{"formula": "Fe3PdO", "sg": "Pm-3m", "xc": "SCAN", "N(E) within ~0.2 eV of EF [states/eV per atom]": 0.777, "spin polarisation near the Fermi level [%]": -67.18, "largest on-site spin moment [μ_B]": 2.881}
{"formula": "Ga2Al2N3As", "sg": "Cm", "xc": "DFT (r2SCAN)", "N(E) within ~0.2 eV of EF [states/eV per atom]": 0.063}
{"formula": "In3Al2Sb3As2", "sg": "R3m", "case": "at 1.5 GPa", "xc": "DFT (r2SCAN)", "N(E) within ~0.2 eV of EF [states/eV per atom]": 0.026}
{"formula": "Ni3Mg", "sg": "I4/mmm", "xc": "DFT (LDA)", "N(E) within ~0.2 eV of EF [states/eV per atom]": 1.322, "Fermi-surface average of vF [10⁵ m/s]": 1.623, "spin polarisation near the Fermi level [%]": -48.90, "largest on-site spin moment [μ_B]": 0.361}
{"formula": "NiHfAs2", "case": "(001) film, about 13 Å thick (on the ordered crystal's own axes), with Sb for the outermost As", "xc": "DFT (r2SCAN)", "N(E) within ~0.2 eV of EF [states/eV per atom]": 0.388}
{"formula": "TaRhCo2", "sg": "P4/mmm", "case": "ε_biax = -1% in the (100) plane", "xc": "DFT (r2SCAN)", "N(E) within ~0.2 eV of EF [states/eV per atom]": 0.668, "Fermi-surface average of vF [10⁵ m/s]": 3.480, "energy relative to the unstrained structure [meV per atom]": 3.596, "average in-plane stress (tensile positive) [GPa]": -4.434}
{"formula": "Zr3AlN", "sg": "Cmcm", "case": "+3% strain along the [010] axis, no transverse cell relaxation", "xc": "DFT (LDA)", "N(E) within ~0.2 eV of EF [states/eV per atom]": 0.660, "energy relative to the unstrained structure [meV per atom]": 9.753, "uniaxial stress σ (positive in tension) [GPa]": 5.862}
{"formula": "NdScOS2", "sg": "P4/nmm", "xc": "DFT (r2SCAN)", "N(E) within ~0.2 eV of EF [states/eV per atom]": 0.953, "spin polarisation near the Fermi level [%]": 96.39, "largest on-site spin moment [μ_B]": 2.650}
{"formula": "Ti4Co3", "sg": "P63/m", "case": "(0001) slab, 8.4 Å slab", "xc": "vdW-DF-cx", "N(E) within ~0.2 eV of EF [states/eV per atom]": 1.101}
{"formula": "Ir2InPb", "sg": "P4/mmm", "case": "lattice parameters set to Ir2InGa values", "xc": "MS2", "N(E) within ~0.2 eV of EF [states/eV per atom]": 0.321}
{"formula": "Gd2B3C2", "sg": "Cmmm", "xc": "r2SCAN+SOC", "N(E) within ~0.2 eV of EF [states/eV per atom]": 0.261, "largest on-site spin moment [μ_B]": 6.795, "largest absolute orbital contribution to an atom's magnetic moment [μ_B]": 0.008}
{"formula": "AlB3N3As", "sg": "R3m", "xc": "AM05", "N(E) within ~0.2 eV of EF [states/eV per atom]": 0.110}